DFT results

## AuBr2Cl3Cs6 (#12)
r²SCAN+rVV10 results
unit-cell volume: 1055 Å³
number of formula units Z: 2

## ZnSnF6 (R-3)
r²SCAN+rVV10 results
unit-cell volume (hexagonal axes, 24 atoms): 303.8 Å³

## Ca-Y-Pt compound CaYPt2 (#5)
r²SCAN+SOC results
unit-cell volume (Z = 2): 179.1 Å³
volume per atom: 22.38 Å³

## PbZrO3 (P4mm)
WC results
unit-cell volume (5 atoms): 72.10 Å³

## Al3BN4 (#160)
DFT (PBEsol) results
unit-cell volume (hexagonal axes, Z = 3): 225.1 Å³

## AsGa6N3P2 (#25)
DFT (r2SCAN) results
unit-cell volume: 188.9 Å³
number of atoms in the cell: 12
volume per atom: 15.74 Å³

## WC-type NV
LAK results
unit-cell volume (2 atoms): 17.48 Å³

## B4Li2O7 (#110)
r²SCANh results
unit-cell volume (104 atoms): 927.7 Å³